Computed values

| Crystal | Space group | Method | Remark | Result |
|---|---|---|---|---|
| RbCo2H6 | Fd-3m | DFT-r2SCAN | - | unit-cell volume (72 atoms) 609.1 Å³; volume per atom 8.460 Å³ |
| CuGaTeS | Cc | MACE-MPA-0+D3(BJ) (machine-learned potential) | - | unit-cell volume (16 atoms) 358.9 Å³; volume per atom 22.43 Å³ |
| Na2ZnSiO4 | Pc | r2SCANh | - | unit-cell volume (Z = 2) 198.4 Å³; volume per atom 12.40 Å³ |
| IrMn3Ag2 | Pm | DFT-HSE06 | doubtful | unit-cell volume (Z = 1) 97.91 Å³ |
| BiZr4Te3 | P-6m2 | r2SCAN+D4 | - | unit-cell volume (8 atoms) 195.6 Å³; volume per atom 24.45 Å³ |
| BaZnGa | P63/mmc | DFT-PBEsol | - | unit-cell volume (6 atoms) 164.9 Å³ |
| MgRh3Ga2 | P4/mmm | DFT-r2SCAN | - | unit-cell volume (6 atoms) 83.22 Å³ |
| Ca6C32F7 | R3 | DFT-r2SCAN | - | unit-cell volume (hexagonal axes, Z = 3) 1625 Å³ |
| tetragonal HfO2 | - | DFT-r2SCAN | - | unit-cell volume 66.56 Å³; number of formula units Z 2 |
| HgCdO2 | C2/m | r2SCANh | - | unit-cell volume (8 atoms) 128.1 Å³ |
| UO2 | Fm-3m | PBE+D3 | - | unit-cell volume (12 atoms) 156.7 Å³; volume per atom 13.06 Å³ |
| CaTlInBr4 | Cm | PET-OMAD-S (machine-learned potential) | - | unit-cell volume (14 atoms) 463.5 Å³ |